crystal  symmetry  system  theory  result
Ti3SeTe5  P3m1, no. 156  [1-100], [11-20] shear strain component = +1.5%  r2SCAN+D3(BJ)  avg. NN distance rNN 2.707 Å; minimum first-shell distance around Se 2.545 Å; maximum first-shell bond length around selenium 2.557 Å
stannite-type Cu2HgGeS4  -  [001], [110] shear strain component = +3.38%  DFT-r2SCAN  avg. NN distance rNN 2.302 Å; minimum first-shell distance around S 2.249 Å; maximum first-shell bond length around sulfur 2.584 Å
HfNb2Sn(010) surface  P21/m, no. 11  t_film = 3.6 Å  DFT-r2SCAN  avg. NN distance rNN 2.670 Å; distance between the top and bottom atomic planes of the slab 2.451 Å; minimum interatomic distance 2.433 Å
CaPtGe(001) surface  P21/c, no. 14  t_film = 10.5 Å  DFT-r2SCAN  avg. NN distance rNN 2.583 Å; distance between the top and bottom atomic planes of the slab 9.244 Å; minimum interatomic distance 2.384 Å
K2NaLiSSe  Pmm2, no. 25  +1% (100) biaxial strain, out-of-plane dimension fixed  DFT-r2SCAN  avg. NN distance rNN 2.923 Å; minimum first-shell distance around K 3.274 Å; maximum first-shell bond length around potassium 3.507 Å
PtCoSn  C2/m  on the lattice of PtCoGa  DFT-PBEsol  avg. NN distance rNN 2.550 Å; mean distance between the tin site and the 12 closest atoms 2.671 Å
Au4Cu5Zn  -  (100) film, about 13 Å thick (on the ordered crystal's own axes), with Pt for the outermost Au  DFT-PBEsol  avg. NN distance rNN 2.548 Å; thickness between the outermost atoms 11.64 Å; first-neighbor distance from a substitutional site to the film's host atoms 2.465 Å
tin(II) selenide  P21/m, no. 11  [100] axis strained by -3%, remaining dimensions unchanged  rVV10  avg. NN distance rNN 2.790 Å; minimum first-shell distance around Sn 2.790 Å; maximum first-shell bond length around tin 2.952 Å